When BePbGe2P4 in No. 82 is calculated with MACE-MPA-0 (machine-learned potential), the elastic constant C11 is 72.64 GPa, the elastic constant C12 is 44.58 GPa, the elastic constant C13 is 53.55 GPa, the elastic constant C33 is 73.49 GPa and the elastic constant C44 is 11.81 GPa.